Computed values

La2Ni4IrSn3 in P-4m2, 119Sn Mössbauer parameters | r²SCAN | average isomer shift relative to CaSnO3 or SnO2: 1.70 mm/s
Pd2CuAs in Fm-3m | r²SCAN | absorption cross section per unit volume of a small sphere in water from 400 to 700 nm: 16 μm²/μm³ | absorption cross section per unit volume of a small sphere in water from 700 to 1350 nm: 8.4 μm²/μm³
Si13C in I-4m2 | PET-OMat-S (machine-learned potential) | lowest ω_opt(Γ) (< 0 if imaginary): 90.15 cm-1
Y6Ge2Te3S in C2/m | r2SCAN+rVV10 | elastic tensor component C46: -9.1 GPa
SrPdAl6 in P4/mmm | r²SCAN | CIE 1976 lightness: 79 | color coordinate a*: -2 | CIE b*: -3 | CIELAB chroma C*: 4
CaPd2Au in P4/mmm | r²SCAN | Pd quadrupolar coupling magnitude: 142 MHz | frequency of the uppermost Pd NQR line: 42.5 MHz
ordered Hf0.5Zr0.5O2 in P2_1, substitutional hydrogen impurity at the oxygen site (H_O), site 2a: 0.43 0.14 0.37 | r2SCAN with HSE06 band edges (remark: further charges may be stable) | transition level ε(0/+) measured from the VBM: 4.83 eV | transition level ε(0/+) measured down from the CBM: 0.88 eV | transition level ε(−/0) measured from the VBM: 4.83 eV | transition level ε(−/0) measured down from the CBM: 0.87 eV
D022 tantalum trialuminide | r²SCAN | incompressibility: 143 GPa
CoMn3N4 in I-42m | r²SCAN | elastic tensor component C11: 194 GPa | elastic tensor component C12: 145 GPa | elastic tensor component C13: 141 GPa | elastic tensor component C33: 202 GPa | elastic tensor component C44: 58.4 GPa | elastic tensor component C66: 61.1 GPa
MgNiFe4O8 in R3m | r2SCAN+U | onset of opposite-spin states below the top of the valence band: 0.77 eV | opposite-spin conduction band edge above the CBM: 0.45 eV
TiFe5Si2 in P4/mmm | r²SCAN (remark: the magnetic order is undecided) | net magnetization: 0.5 μ_B/atom
Ba7In2Se6F8 in C2/m | r²SCAN | energy above hull (E_hull): 0.0 meV/atom | E_coh per atom: 4.78 eV/atom | mass density: 5.41 g/cc